Computed values

Q: What does r²SCAN + SOC give for Na₃Y₂ScSe₆ (C2/m, no. 12)?
A: The VB split-off energy is 0.41 eV, the valence-band spin splitting Δv is 0.00 meV, the k-linear spin-splitting coefficient of the valence band is 0.00 eV Å, the spin splitting ΔCB is 0.00 meV and the CB spin-splitting coefficient α is 0.00 eV Å.

Q: What does r²SCAN + SOC give for Cs₂BaOsO₆ (Fm3̄m, no. 225)?
A: The VB split-off energy is 0.018 eV, the valence-band spin splitting Δv is 0.00 meV, the k-linear spin-splitting coefficient of the valence band is 0.00 eV Å, the spin splitting ΔCB is 0.00 meV and the CB spin-splitting coefficient α is 0.00 eV Å.